Calculated properties

PaNd₂Na₃Te₆ [C2/m]
functional: r²SCAN+rVV10
Pa-site m_spin magnitude (incl. SOC, excl. 4f moments): 0.97 Bohr magnetons
total spin magnetization (SOC included, 4f moments excluded): 1.50 μB per formula unit